DFT results

AlB3O6 (Iba2)
functional: r2SCAN+rVV10
volume of the conventional unit cell: 366.4 Å³
number of atoms in the cell: 40
volume per atom: 9.160 Å³

Zr4CN3 (Cmmm)
functional: PET-MAD-S 1.6 (machine-learned potential)
volume of the unit cell (16 atoms): 197.9 Å³

monoclinic Ti3PdNa4S8 (Pm)
functional: DFT-r2SCAN
unit cell volume (Z = 2): 592.3 Å³

tetragonal Bi2LaLi (P4/nmm)
functional: DFT-PBE
cell volume V: 229.4 Å³
number of formula units Z: 2
volume per atom: 28.68 Å³

orthorhombic Hg4La2Ba (Immm)
functional: DFT-PBEsol
unit cell volume (14 atoms): 406.1 Å³

tetragonal Ga3ZnPd4Ba2 (P-4m2)
functional: DFT-r2SCAN
unit cell volume (Z = 1): 211.8 Å³
volume per atom: 21.18 Å³

Ta2O5 (I4/mmm)
functional: DFT-PBE
volume of the unit cell (14 atoms): 268.6 Å³
volume per atom: 19.19 Å³

monoclinic Ni4Fe3 (C2/m)
functional: DFT-PBE
unit-cell volume: 158.2 Å³
number of atoms in the cell: 14
volume per atom: 11.30 Å³

orthorhombic SnSi2 (Imm2)
functional: PET-OMAD-S (machine-learned potential)
unit cell volume: 291.9 Å³
number of atoms in the cell: 12

orthorhombic V2Ta3B6 (Cmmm)
functional: DFT-r2SCAN
unit cell volume (Z = 2): 217.4 Å³
volume per atom: 9.880 Å³

rhombohedral CrAl3Cd2S8 (R-3m)
functional: DFT-PBE
conventional cell volume (hexagonal axes): 831.6 Å³
number of formula units Z: 3
volume per atom: 19.80 Å³

tetragonal PbZnTe2 (P4/mmm)
functional: optB88-vdW
volume of the conventional unit cell (4 atoms): 121.1 Å³

rhombohedral Ni3Ba (R-3m)
functional: DFT-HSE06
remark: doubtful: the cells may be in different spin or electronic states, so their differences needn't come from the stated change
volume of the unit cell (hexagonal axes): 228.9 Å³
number of atoms in the cell: 12

rhombohedral Pb3Si13 (R3m)
functional: CHGNet 0.3.0 (machine-learned potential)
remark: doubtful: it relaxed to a cell whose proportions differ from the given one's by over 8%
volume of the unit cell (hexagonal axes, 48 atoms): 1140 Å³
volume per atom: 23.75 Å³

InS (P63/mmc)
functional: PBE+D3(BJ)
unit cell volume (Z = 4): 210.3 Å³

hexagonal BiPdCe (P63/mmc)
functional: DFT-PBEsol
volume of the conventional unit cell: 145.5 Å³
number of formula units Z: 2

pyrite-type RuSe2
functional: DFT-PBE
volume of the conventional unit cell (Z = 4): 215.8 Å³

trigonal Mn3MgSe2Te2 (P3m1)
functional: DFT-PBEsol
unit cell volume: 225.0 Å³
number of formula units Z: 1

tetragonal MoTaO5 (P4/nmm)
functional: DFT-PBEsol
unit cell volume (Z = 2): 194.1 Å³
volume per atom: 13.87 Å³

monoclinic ZrGe3O8 (Cm)
functional: DFT-PBEsol
unit cell volume (Z = 2): 290.8 Å³

monoclinic Sn2P2Se6 (P21/c)
functional: DFT-r2SCAN
unit-cell volume (Z = 2): 539.0 Å³

orthorhombic FeRuZrSi (Imm2)
functional: MACE-MPA-0 (machine-learned potential)
cell volume: 113.9 Å³
number of atoms in the cell: 8
volume per atom: 14.23 Å³

fluorite CdF2 (Fm-3m)
functional: DFT-PBEsol
cell volume (Z = 4): 156.9 Å³

triclinic Al2MgSeS2Te (P1)
functional: DFT-r2SCAN
volume of the conventional unit cell: 179.3 Å³
number of formula units Z: 1

Ti2CrPd (Fm-3m)
functional: DFT-r2SCAN
unit-cell volume (16 atoms): 232.0 Å³
volume per atom: 14.50 Å³

hexagonal ZnRbP (P-6m2)
functional: DFT-HSE06
unit-cell volume: 79.79 Å³
number of formula units Z: 1

cubic ordered SrHf0.5Zr0.5O3 (Fm-3m)
functional: DFT-PBE
cell volume V: 576.5 Å³
number of atoms in the cell: 40
volume per atom: 14.41 Å³

rhombohedral InF3 (R-3c)
functional: PET-OMAD-S (machine-learned potential)
unit cell volume (hexagonal axes): 367.4 Å³
number of formula units Z: 6
volume per atom: 15.31 Å³

CuPN2 (I-42d)
functional: DFT-r2SCAN
volume of the unit cell (16 atoms): 153.1 Å³

half-Heusler PtScSb
functional: r2SCAN+rVV10
unit-cell volume: 253.7 Å³
number of atoms in the cell: 12
volume per atom: 21.14 Å³

monoclinic Y6AsN2S2 (C2/m)
functional: DFT-PBEsol
unit cell volume (Z = 2): 434.5 Å³
volume per atom: 19.75 Å³

LaMnF6 (P21/c)
functional: r2SCAN+U
unit cell volume: 880.0 Å³
number of atoms in the cell: 64